Computed values

Compound & Space group & Functional & Result & experiment \\
\hline
zincite (zinc(II) oxide) & - & r²SCAN & strongest Raman line 92 cm-1; strongest Raman line percent of area 76; strongest Raman line efficiency 40 ×10⁻⁹ per cm per sr; total Raman efficiency 53 ×10⁻⁹ per cm per sr; mean electronic permittivity 4.37 & electronic permittivity 3.75 (wurtzite) \\
moganite (SiO2) & C2/c & r²SCAN & strongest Raman line 221 cm-1; strongest Raman line percent of area 37; strongest Raman line efficiency 32 ×10⁻⁹ per cm per sr; total Raman efficiency 85 ×10⁻⁹ per cm per sr; mean electronic permittivity 2.38 & SiO2 (phase not stated): electronic permittivity 2.3 (square of refractive index) \\
Mn2VGa & Fm-3m & r²SCAN & strongest Raman line 191 cm-1 & - \\
KZnAs & P-6m2 & r2SCAN+rVV10 and r2SCAN & strongest Raman line 248 cm-1; strongest Raman line percent of area 85; strongest Raman line efficiency 4400 ×10⁻⁹ per cm per sr; total Raman efficiency 5200 ×10⁻⁹ per cm per sr; mean electronic permittivity 8.24 & - \\